DFT results

## kotulskite (PdTe)
r2SCAN meta-GGA results
unit cell volume: 86.95 Å³
number of atoms in the cell: 4
volume per atom: 21.74 Å³

## TlGeIrO6 (P-31c)
r2SCAN meta-GGA results
unit cell volume: 212.2 Å³
number of formula units Z: 2
volume per atom: 11.79 Å³

## La1 Te4 Y5 (R-3m)
r2SCAN+rVV10 results
unit cell volume (hexagonal axes): 939.6 Å³
number of atoms in the cell: 30
volume per atom: 31.32 Å³

## Ba2 Ge3 Li1 (P6/mmm)
r2SCAN meta-GGA results
unit cell volume: 336.5 Å³
number of formula units Z: 2

## Se4 Si1 Tl2 Zn1 (I-42m)
r2SCAN meta-GGA results
unit cell volume (16 atoms): 420.7 Å³

## BeMgGe2As4 (I-42m)
r2SCAN meta-GGA results
unit cell volume (16 atoms): 353.0 Å³
volume per atom: 22.06 Å³

## wurtzite CdTe (P6₃mc)
PBE+D4 results
unit cell volume (4 atoms): 139.6 Å³

## In1 Mg3 Pt2 (Fd-3m)
r2SCAN meta-GGA results
unit cell volume (Z = 16): 1814 Å³